Simulation summary

| Crystal | Symmetry | Case | Method | Remark | Result |
|---|---|---|---|---|---|
| BaNdGaO4 | P212121 | Si on Ga's site | r2SCAN with HSE06 band edges | - | number of unpaired spins in charge state +1 0.00; number of unpaired spins in charge state 0 1; number of unpaired spins in charge state -1 0.00 |
| La$_{3}$GaO$_{6}$ | Cmc2$_{1}$ | Cr$_{Ga}$ | r2SCAN with HSE06 band edges | - | number of unpaired spins in charge state +3 0.00; number of unpaired spins in charge state +2 1; number of unpaired spins in charge state +1 2; number of unpaired spins in charge state 0 3; number of unpaired spins in charge state -1 4; number of unpaired spins in charge state -2 5 |
| PtOF2 | Pca21 | interstitial F | r2SCAN+rVV10 with HSE06 band edges | - | number of unpaired spins in charge state +1 0.00; number of unpaired spins in charge state 0 1; number of unpaired spins in charge state -1 0.00 |
| Ba$_{2}$AlNbO$_{6}$ | Fm$\bar{3}$m | W$_{Nb}$ | r2SCAN with HSE06 band edges | further charges may be stable | number of unpaired spins in charge state +1 0.00; number of unpaired spins in charge state 0 1; number of unpaired spins in charge state -1 2; number of unpaired spins in charge state -2 3 |
| NASICON-type RbSn$_{2}$(PO$_{4}$)$_{3}$ | - | V$_{Rb}$, site 3a at 0 0 0 | r2SCAN with HSE06 band edges | further charges may be stable | number of unpaired spins in charge state 0 1; number of unpaired spins in charge state -1 0.00 |
| ZnAl$_{2}$S$_{4}$ | Fd$\bar{3}$m | N$_{S}$ | r2SCAN with HSE06 band edges | further charges may be stable | number of unpaired spins in charge state +1 0.00; number of unpaired spins in charge state 0 1; number of unpaired spins in charge state -1 0.00 |
| Rb2PtCl6 | Fm-3m | interstitial H | r2SCAN+rVV10 with HSE06 band edges | - | number of unpaired spins in charge state +1 0.00; number of unpaired spins in charge state 0 1; number of unpaired spins in charge state -1 0.00 |
| Zn$_{3}$BeS$_{4}$ | I$\bar{4}$2m | Zn$_{S}$ | r2SCAN with HSE06 band edges | - | number of unpaired spins in charge state +2 0.00; number of unpaired spins in charge state +1 1; number of unpaired spins in charge state 0 0.00; number of unpaired spins in charge state -1 1; number of unpaired spins in charge state -2 0.00 |
| defect chalcopyrite ZnGa$_{2}$Te$_{4}$ | - | N$_{Te}$ | r2SCAN+rVV10 with HSE06 band edges | further charges may be stable | number of unpaired spins in charge state 0 1; number of unpaired spins in charge state -1 0.00 |
| Ba$_{3}$Ir(CN)$_{3}$ | P6$_{3}$/m | V$_{C}$ | r2SCAN with HSE06 band edges | - | number of unpaired spins in charge state +1 1; number of unpaired spins in charge state 0 0.00; number of unpaired spins in charge state -1 1; number of unpaired spins in charge state -2 0.00 |
| La$_{6}$WO$_{12}$ | R$\bar{3}$ | W$_{i}$ | r2SCAN with HSE06 band edges | further charges may be stable | number of unpaired spins in charge state +6 0.00; number of unpaired spins in charge state +5 1; number of unpaired spins in charge state +4 0.00; number of unpaired spins in charge state +3 1; number of unpaired spins in charge state +2 2; number of unpaired spins in charge state +1 1 |
| Cs$_{2}$LiAl$_{3}$F$_{12}$ | R$\bar{3}$m | V$_{F}$, site 18h at 0.14 0.86 0.93 | r2SCAN with HSE06 band edges | - | number of unpaired spins in charge state +1 0.00; number of unpaired spins in charge state 0 1; number of unpaired spins in charge state -1 0.00 |
| Mg2ZnO3 | Cmc21 | interstitial O | r2SCAN with HSE06 band edges | further charges may be stable | number of unpaired spins in charge state +1 1; number of unpaired spins in charge state 0 0.00; number of unpaired spins in charge state -2 0.00 |
| B1 BaO | - | V$_{Ba}$ | r2SCAN with HSE06 band edges | - | number of unpaired spins in charge state 0 0.00; number of unpaired spins in charge state -1 1; number of unpaired spins in charge state -2 0.00 |
| BaSc$_{2}$Si$_{3}$O$_{10}$ | P2$_{1}$/m | vanadium incorporated on the Sc sublattice | r2SCAN with HSE06 band edges | further charges may be stable | number of unpaired spins in charge state +2 0.00; number of unpaired spins in charge state +1 1; number of unpaired spins in charge state 0 2; number of unpaired spins in charge state -1 3 |
| Zn4SeS3 | P-43m | interstitial Se | r2SCAN with HSE06 band edges | - | number of unpaired spins in charge state +2 0.00; number of unpaired spins in charge state +1 1; number of unpaired spins in charge state 0 0.00 |
| KBOF$_{2}$ | P2$_{1}$/c | V$_{K}$, site 4e at 0.1 0.09 0.43 | r2SCAN with HSE06 band edges | further charges may be stable | number of unpaired spins in charge state 0 1; number of unpaired spins in charge state -1 0.00 |
| Bi2W2O9 | Pbcn | W on Bi's site | r2SCAN with HSE06 band edges | further charges may be stable | number of unpaired spins in charge state +3 0.00; number of unpaired spins in charge state +2 1 |
| monoclinic LaTaO$_{4}$ | P2$_{1}$/c | La$_{Ta}$ | r2SCAN with HSE06 band edges | further charges may be stable | number of unpaired spins in charge state 0 0.00; number of unpaired spins in charge state -1 1; number of unpaired spins in charge state -2 0.00 |
| Ag$_{2}$SiSe$_{3}$ | P2$_{1}$/c | Se$_{Si}$ | r2SCAN with HSE06 band edges | further charges may be stable | number of unpaired spins in charge state 0 0.00; number of unpaired spins in charge state -1 1; number of unpaired spins in charge state -2 0.00 |
| CaZnOS | P63mc | F on O's site | r2SCAN with HSE06 band edges | - | number of unpaired spins in charge state +1 0.00; number of unpaired spins in charge state 0 1; number of unpaired spins in charge state -1 0.00 |
| Mg$_{2}$B$_{24}$C | P$\bar{4}$n2 | V$_{B}$, site 8i at 0.08 0.33 0.6 | r2SCAN with HSE06 band edges | - | number of unpaired spins in charge state +1 0.00; number of unpaired spins in charge state 0 1; number of unpaired spins in charge state -1 0.00; number of unpaired spins in charge state -2 1; number of unpaired spins in charge state -3 0.00 |
| 2-MnP$_{4}$ | - | S$_{P}$, site 2i at 0.24 0.83 0.12 | r2SCAN with HSE06 band edges | - | number of unpaired spins in charge state +1 0.00; number of unpaired spins in charge state 0 1 |
| WMoS$_{4}$ | P$\bar{3}$m1 | N$_{S}$, site 2d at 1/3 2/3 0.94 | r2SCAN+rVV10 with HSE06 band edges | - | number of unpaired spins in charge state 0 1; number of unpaired spins in charge state -1 0.00 |
| Ho$_{2}$Si$_{4}$CN$_{6}$ | P2$_{1}$/c | V$_{Si}$, site 4e at 0.18 0.23 0.66 | r2SCAN with HSE06 band edges | further charges may be stable | number of unpaired spins in charge state +4 0.00; number of unpaired spins in charge state +2 0.00; number of unpaired spins in charge state -3 1; number of unpaired spins in charge state -4 0.00 |
| Sr$_{2}$CaP$_{2}$ | Ibam | V$_{Ca}$ | r2SCAN+rVV10 with HSE06 band edges | further charges may be stable | number of unpaired spins in charge state +4 0.00; number of unpaired spins in charge state +3 1; number of unpaired spins in charge state +2 0.00; number of unpaired spins in charge state 0 0.00; number of unpaired spins in charge state -2 0.00 |
| MgTa2O6 | Pbcn | O vacancy, site 8d at 0.08 0.12 0.59 | r2SCAN with HSE06 band edges | - | number of unpaired spins in charge state +2 0.00; number of unpaired spins in charge state +1 1; number of unpaired spins in charge state 0 0.00; number of unpaired spins in charge state -1 1 |
| Hf$_{2}$ZrPt$_{4}$Sb$_{4}$ | I$\bar{4}$2m | V$_{Sb}$, site 4e at 0 0 0.27 | r2SCAN with HSE06 band edges | - | number of unpaired spins in charge state +1 0.00; number of unpaired spins in charge state 0 1; number of unpaired spins in charge state -1 0.00; number of unpaired spins in charge state -2 1 |
| Sr$_{6}$Pd$_{5}$O$_{15}$ | C2 | Cl$_{O}$, site 4c at 0.14 0.85 0.85 | r2SCAN with HSE06 band edges | further charges may be stable | number of unpaired spins in charge state +1 0.00; number of unpaired spins in charge state 0 1 |
| Fr$_{2}$ZrW$_{3}$O$_{12}$ | C2 | N$_{O}$, site 4c at 0.13 0.69 0.69 | r2SCAN with HSE06 band edges | - | number of unpaired spins in charge state +3 0.00; number of unpaired spins in charge state +2 1; number of unpaired spins in charge state +1 0.00; number of unpaired spins in charge state -1 0.00 |
| spurrite (Ca$_{5}$Si$_{2}$O$_{8}$(CO$_{3}$)) | - | Al$_{Si}$, site 4e at 0.44 0.22 0.37 | r2SCAN with HSE06 band edges | further charges may be stable | number of unpaired spins in charge state 0 1; number of unpaired spins in charge state -1 0.00 |
| Mg$_{2}$Ge$_{3}$O$_{8}$ | C2/m | Mg$_{Ge}$, site 2a at 0 0 0 | r2SCAN with HSE06 band edges | further charges may be stable | number of unpaired spins in charge state -1 1; number of unpaired spins in charge state -2 0.00 |